DFT results

| Formula | Symmetry | Method | Result |
|---|---|---|---|
| Al5InP3Sb3 | P3m1 | PBEsol | conventional cell volume 303.8 Å³; number of formula units Z 1 |
| WSe2 | P63mc | r2SCAN+D3(BJ)-ATM | conventional cell volume (Z = 4) 252.2 Å³; volume per atom 21.02 Å³ |
| C10H6Cu2N4 | C2/c | r2SCAN+rVV10 | conventional cell volume (88 atoms) 983.8 Å³; volume per atom 11.18 Å³ |
| Y2SbO5 | P-1 | r2SCAN+rVV10 | conventional cell volume (Z = 8) 865.3 Å³ |